Task: estimate the r²SCAN+rVV10 result for K4 S11 Ta2 (#2).
Answer: energy above hull 0.0 meV/atom, cohesive energy 4.28 eV/atom, density 3.26 g/cm³ and formation energy with spin-orbit coupling -1.093 eV/atom